ZnNi2Ce2 in No. 71 | r2SCAN+rVV10 | unit-cell volume (Z = 2): 182.5 Å³ | volume per atom: 18.25 Å³